First-principles data

compound & space group & method & result \\
\hline
Bi3Te2Se2 & C2/m & r2SCAN+rVV10 & average Bader volume per Bi atom 26.9 Å³; average Bader volume per Te atom 42.5 Å³; average Bader volume per Se atom 35.6 Å³ \\
FeNi14Pd & Amm2 & r2SCAN & average Bader volume per Fe atom 10.0 Å³; average Bader volume per Ni atom 10.8 Å³; average Bader volume per Pd atom 14.3 Å³ \\
AgLiBr3 & Cc & r2SCAN+rVV10 & average Bader volume per Li atom 3.9 Å³; average Bader volume per Ag atom 17.3 Å³; average Bader volume per Br atom 34.0 Å³ \\
Tl2VHCl6 & P21/c & r2SCAN+U+rVV10 & average Bader volume per Tl atom 29.6 Å³; average Bader volume per V atom 9.4 Å³; average Bader volume per H atom 2.4 Å³; average Bader volume per Cl atom 29.7 Å³ \\
Bi2MgCaCs2 & P-4m2 & r2SCAN+rVV10 & average Bader volume per Cs atom 43.5 Å³; average Bader volume per Ca atom 16.2 Å³; average Bader volume per Mg atom 10.7 Å³; average Bader volume per Bi atom 65.0 Å³ \\
Ga3ZnTi4 & Fmmm & r2SCAN & average Bader volume per Ti atom 12.0 Å³; average Bader volume per Zn atom 17.3 Å³; average Bader volume per Ga atom 19.2 Å³ \\
YPd2Ag & Fm-3m & r2SCAN & average Bader volume per Y atom 13.9 Å³; average Bader volume per Pd atom 20.6 Å³; average Bader volume per Ag atom 18.6 Å³ \\
Y3Rh2AuZn3 & P-62m & r2SCAN & average Bader volume per Y atom 15.2 Å³; average Bader volume per Rh atom 25.8 Å³; average Bader volume per Au atom 25.5 Å³; average Bader volume per Zn atom 17.1 Å³ \\
Sc8CAs3S3 & R-3m & r2SCAN & average Bader volume per Sc atom 12.4 Å³; average Bader volume per C atom 19.2 Å³; average Bader volume per As atom 30.9 Å³; average Bader volume per S atom 27.2 Å³ \\
ZnIr2Mn & Fm-3m & r2SCAN & average Bader volume per Mn atom 9.1 Å³; average Bader volume per Ir atom 17.8 Å³; average Bader volume per Zn atom 9.6 Å³ \\
Y3NpPu2N6 & C2/m & r2SCAN & average Bader volume per Y atom 13.3 Å³; average Bader volume per Np atom 17.8 Å³; average Bader volume per Pu atom 17.8 Å³; average Bader volume per N atom 14.4 Å³ \\
Au5Ca4Ge3 & Cm & r2SCAN & average Bader volume per Ca atom 13.6 Å³; average Bader volume per Au atom 27.3 Å³; average Bader volume per Ge atom 21.9 Å³ \\
AgSbSO2F6 & P2_1/c & r2SCAN & average Bader volume per Ag atom 19.1 Å³; average Bader volume per Sb atom 8.2 Å³; average Bader volume per S atom 14.1 Å³; average Bader volume per O atom 17.1 Å³; average Bader volume per F atom 15.3 Å³ \\
Mg2Ca6Ba & P4/mmm & r2SCAN & average Bader volume per Ba atom 38.6 Å³; average Bader volume per Ca atom 36.1 Å³; average Bader volume per Mg atom 63.5 Å³ \\
CoNi2Li3O6 & C2/m & r2SCAN+U & average Bader volume per Li atom 2.9 Å³; average Bader volume per Ni atom 7.4 Å³; average Bader volume per Co atom 7.0 Å³; average Bader volume per O atom 11.5 Å³ \\
Ta3Si & I-4 & r2SCAN & average Bader volume per Ta atom 16.5 Å³; average Bader volume per Si atom 17.8 Å³ \\
CH3N5OZn & Pbcm & r2SCAN+rVV10 & average Bader volume per Zn atom 11.1 Å³; average Bader volume per C atom 4.7 Å³; average Bader volume per O atom 16.4 Å³; average Bader volume per N atom 13.1 Å³; average Bader volume per H atom 2.6 Å³ \\
MnMgF4 & C2/c & r2SCAN+U & average Bader volume per Mg atom 4.6 Å³; average Bader volume per Mn atom 10.1 Å³; average Bader volume per F atom 13.5 Å³ \\
CuYCaTeS2 & Cmcm & r2SCAN & average Bader volume per Ca atom 14.6 Å³; average Bader volume per Y atom 14.9 Å³; average Bader volume per Cu atom 14.2 Å³; average Bader volume per Te atom 40.1 Å³; average Bader volume per S atom 31.6 Å³ \\
SrLa2MgN & P4/mmm & r2SCAN+rVV10 & average Bader volume per Sr atom 21.9 Å³; average Bader volume per La atom 30.4 Å³; average Bader volume per Mg atom 42.0 Å³; average Bader volume per N atom 17.5 Å³ \\
CsNaN4 & I41/amd & r2SCAN & average Bader volume per Cs atom 34.7 Å³; average Bader volume per Na atom 9.2 Å³; average Bader volume per N atom 17.7 Å³ \\
Na4UO2(CO3)3 (sodium uranyl tricarbonate) & P-3c1 & r2SCAN & average Bader volume per Na atom 8.9 Å³; average Bader volume per U atom 14.1 Å³; average Bader volume per C atom 3.3 Å³; average Bader volume per O atom 16.4 Å³ \\
CrScAs2 & R-3m & r2SCAN & average Bader volume per Sc atom 11.0 Å³; average Bader volume per Cr atom 11.3 Å³; average Bader volume per As atom 25.8 Å³ \\
Sc2At2Cl & C2/m & r2SCAN+rVV10 & average Bader volume per Sc atom 17.1 Å³; average Bader volume per At atom 50.0 Å³; average Bader volume per Cl atom 29.7 Å³ \\
Nb5Si3 & I4/mcm & r2SCAN & average Bader volume per Nb atom 15.0 Å³; average Bader volume per Si atom 17.6 Å³ \\
RhO (rhodium monoxide) & P4_2/mmc & r2SCAN & average Bader volume per Rh atom 13.7 Å³; average Bader volume per O atom 8.9 Å³ \\
CuPd3Ni2 & P4/mmm & r2SCAN & average Bader volume per Ni atom 10.8 Å³; average Bader volume per Pd atom 15.2 Å³; average Bader volume per Cu atom 11.1 Å³ \\
Y5Ga2Bi2 & Cmce & r2SCAN+rVV10 & average Bader volume per Y atom 18.0 Å³; average Bader volume per Ga atom 33.4 Å³; average Bader volume per Bi atom 44.3 Å³ \\
Cs3PCl7 & P4/mbm & r2SCAN+rVV10 & average Bader volume per Cs atom 37.8 Å³; average Bader volume per P atom 9.7 Å³; average Bader volume per Cl atom 31.1 Å³ \\
RhPtSn2 & P-3m1 & r2SCAN & average Bader volume per Rh atom 19.1 Å³; average Bader volume per Pt atom 22.5 Å³; average Bader volume per Sn atom 18.4 Å³ \\
Hf4SiTe5 & C2/m & r2SCAN+rVV10 & average Bader volume per Hf atom 14.9 Å³; average Bader volume per Si atom 25.3 Å³; average Bader volume per Te atom 35.9 Å³ \\
Ba3Si4 & P4_2/mnm & r2SCAN & average Bader volume per Ba atom 30.4 Å³; average Bader volume per Si atom 32.1 Å³ \\